Calculated properties

1. CdNaP (Pnma): DFT (r2SCAN) hole mass in the heaviest direction 1.11 mₑ, holes' distance to the next band at their edge 0.04 eV, electrons' least distance to the next band, among the states near their edge 0.42 eV, holes' least distance to the next band, among the states near their edge 0.00 eV, distance from the electrons' edge to the other spin's 0.00 eV, distance from the holes' edge to the other spin's 0.00 eV
2. Al2GaScN4 (P4mm): DFT (PBEsol) (remark: doubtful) mean electronic relative permittivity 9.092, long-wavelength refractive index (mean over directions) 3.015
3. zinc-blende CdTe (F-43m), -2.4% biaxial strain in the (001) plane: DFT (PBE) hole mass (harmonic mean over directions) 0.130 m_e, energy relative to the unstrained cell 5.094 meV/atom, mean in-plane stress, positive in tension -0.946 GPa; vs observed: unstrained CdTe (F-43m): hole mass 0.63 m_e
4. RuBaH8 (I-4m2): DFT (r2SCAN) density 3.92 g/cm³, cohesive energy 3.03 eV/atom
5. HfK2Se3 (Cmc21): DFT (PBE) computed band gap 1.72 eV
6. SnS, doped with 10^18.53 cm⁻³ Tl, grown at 400 °C with anion share 1: HSE (33% exact exchange) defect energies in mass action (remark: in holes, at the solubility limit) log10 of the doping limit per cm³ 19.38
7. AgLi (Pm-3m), at the lattice parameters of ScAg: DFT (PBEsol) mean distance to the nearest neighbour 2.928 Å, mean distance from the Li site to its 8 nearest neighbours 2.928 Å
8. GaAs (gallium monoarsenide), +2.4% [110] uniaxial strain, lateral dimensions fixed: DFT (PBEsol) computed smallest direct gap 0.174 eV; vs observed: unstrained GaAs (F-43m): band gap 1.43 eV (bulk)
9. Pt2GaI5Cl2 (I41): r2SCAN+D4 magnetic moment 0.00 μB per atom
10. Ir2V11Si3 (Pmm2): DFT (r2SCAN) formation energy -0.55 eV per atom
11. SnCuTh (P-6m2): DFT (r2SCAN) formation energy -0.50 eV per atom
12. AlScN2 (P3m1): DFT (PBE) (remark: doubtful) hole mass (harmonic mean over directions) 4.704 m_e
13. InP (indium monophosphide), -1.5% isotropic strain within the (001) plane: RPBE computed band gap 0.45 eV; vs observed: unstrained InP (F-43m): band gap 1.41 eV (direct)
14. Co21B6Sb2 (Fm-3m): DFT (r2SCAN) density 8.87 g/cm³, cohesive energy 4.96 eV/atom, states at Fermi level 0.88 per eV per atom
15. Sr2FeAlO5 (P1): r2SCAN+U density 4.75 g/cm³
16. Ca2SrBr6 (Pbcn): r2SCAN+rVV10 formation energy -2.33 eV per atom